Calculated properties

amorphous Sb31Te37Se32
functional: r²SCAN+rVV10
remark: a learned potential made the glass
density: 5.538 g/cm³
Young's modulus: 21.100 GPa
mean coordination: 2.575
mean bond length: 2.766 Å
formation energy: -0.069 eV/atom

orthorhombic Ba2FeNi2N2 (space group Cmce, No. 64)
functional: r²SCAN
density: 5.67 g/cm³

amorphous 67.5ZnO-18.5Al2O3-13.9In2O3 (mol%)
functional: r²SCAN+rVV10
remark: a learned potential made the glass
density: 5.213 g/cm³
Young's modulus: 105.204 GPa
mean coordination of the cations: 4.546
mean bond length: 1.977 Å
formation energy: -2.107 eV/atom

orthorhombic BaGe (space group Cmcm, No. 63)
functional: r²SCAN
density: 5.27 g/cm³
energy above competing phases: -30 meV/atom
cohesive energy: 3.68 eV/atom
states at Fermi level: 0.23 per eV per atom

orthorhombic AgSbO(SeO3)2 (space group Cmcm, No. 63)
functional: r²SCAN+rVV10
density: 5.55 g/cm³

tetragonal Li4RhH4 (space group I4/m, No. 87)
functional: r²SCAN
density: 2.81 g/cm³
cohesive energy: 2.80 eV/atom
states at Fermi level: 0.125 per eV per atom
measured: density 2.707 g/cm³ (tetragonal, single crystal, single-crystal X-ray diffraction)

amorphous 63.6SiO2-29.9La2O3-6.5TiO2 (mol%)
functional: a learned potential
density: 4.406 g/cm³
number density: 67.845 atoms/nm³
mean coordination of the cations: 5.566

orthorhombic RbH2PO2 (space group Pnma, No. 62)
functional: r²SCAN+rVV10
density: 2.74 g/cm³
energy above competing phases: 40 meV/atom
cohesive energy: 3.92 eV/atom

amorphous 29.9Ta2O5-57.1HfO2-13ZrO2 (mol%)
functional: r²SCAN+rVV10
remark: a learned potential made the glass
density: 8.328 g/cm³
Young's modulus: 126 GPa
mean coordination of the cations: 6.19
mean bond length: 2.051 Å
formation energy: -3.38 eV/atom

amorphous Si16Te84
functional: a learned potential
density: 5.079 g/cm³
number density: 27.386 atoms/nm³
mean coordination: 2.508

tetragonal Li5AuO4 (space group I-4, No. 82)
functional: r²SCAN
density: 5.09 g/cm³
cohesive energy: 3.88 eV/atom

monoclinic Be15RuO16 (space group Cm, No. 8)
functional: r²SCAN
density: 3.52 g/cm³
energy above competing phases: 158 meV/atom
cohesive energy: 6.09 eV/atom

hexagonal Co5Ir (space group P-62m, No. 189)
functional: r²SCAN
density: 11.81 g/cm³
cohesive energy: 5.11 eV/atom
states at Fermi level: 0.74 per eV per atom

amorphous La53Si26Al21 oxide
functional: r²SCAN+rVV10
remark: a learned potential made the glass
density: 4.90 g/cm³

cubic Ca3Rh4Ge13 (space group Pm-3n, No. 223)
functional: r²SCAN
density: 6.68 g/cm³
energy above competing phases: 89 meV/atom
cohesive energy: 4.35 eV/atom
states at Fermi level: 0.38 per eV per atom

PF3 (space group Pnma)
functional: r²SCAN+rVV10
density: 2.22 g/cm³
energy above competing phases: 46 meV/atom
cohesive energy: 4.05 eV/atom